compound	system	method	γ [mJ/(mol K²)]
rutile vanadium dioxide (VO2)	+1.12% shear strain between [110] and [001]	PBEsol+DMFT	20.520
Ti<sub>5</sub>In<sub>4</sub>	slab model of the (110) surface, about 7 Å thick	PBEsol+DMFT	36.612